Simulation summary

1. Ti2Zn5Si in #55: the learned potential PET-MAD, at its own relaxed structure and not DFT's mean atomic volume of the MLFF-optimized structure 14.29 Å^3/atom, MLFF-predicted E_form after MLFF relaxation -0.342 eV/atom, energy relative to competing phases from a machine-learning potential at its own optimized geometries 2 meV/atom